Computed values

* Sc3As2 (#166): r²SCAN unit cell volume (hexagonal axes, 15 atoms) 342.3 Å³, volume per atom 22.82 Å³
* Cu2C3Se2 (#11): r²SCAN unit cell volume (28 atoms) 471.5 Å³, volume per atom 16.84 Å³
* Co2GeSi2 (#139): PBEsol unit cell volume 135.8 Å³, number of formula units Z 2
* NaCaSiO3(OH) (#4): r2SCAN+rVV10 unit cell volume (16 atoms) 183.4 Å³, volume per atom 11.46 Å³
* PtPd2 (Cmmm): EAM (force field) unit cell volume (12 atoms) 176.0 Å³, volume per atom 14.67 Å³
* cubic elpasolite cesium lanthanum lithium bromide: HSE06 unit cell volume (40 atoms) 1478 Å³
* GeSi3 (#160): r2SCAN+rVV10 unit cell volume (hexagonal axes) 247.2 Å³, number of atoms in the cell 12, volume per atom 20.60 Å³
* tungsten monophosphide (#225): PBE unit cell volume 122.4 Å³, number of atoms in the cell 8, volume per atom 15.30 Å³
* CdZnO2 (P3m1): PBEsol unit cell volume (4 atoms) 55.75 Å³
* InAlZn2 (#123): optB88-vdW unit cell volume (4 atoms) 75.11 Å³
* CaCdS2 (#123): HSE06 unit cell volume 86.88 Å³, number of formula units Z 1
* Pb5Si3Ge2 (#8): PET-OMat-S (machine-learned potential) unit cell volume 624.1 Å³, number of atoms in the cell 20